Computed values

LDA run on defect chalcopyrite CdGa₂Se₄ finished: volume of the conventional unit cell (Z = 2) = 341.0 Å³